{"compound": "Li2PtO2", "space_group": "Immm", "method": "DFT (PBEsol)", "conventional cell volume [Å³]": 103.7, "number of atoms in the cell": 10, "volume per atom [Å³]": 10.37}
{"compound": "Mg2CdSe3", "space_group": "Cc, monoclinic", "method": "hybrid DFT (HSE06)", "conventional cell volume [Å³]": 652.8, "number of formula units Z": 4}
{"compound": "Zr3PtS4Se2Te2", "space_group": "P1, triclinic", "method": "rev-vdW-DF2", "conventional cell volume [Å³]": 295.5, "number of atoms in the cell": 12, "volume per atom [Å³]": 24.63}
{"compound": "HfTi2InB", "space_group": "P4/mmm, tetragonal", "method": "r2SCAN+SOC", "conventional cell volume [Å³]": 85.84, "number of formula units Z": 1}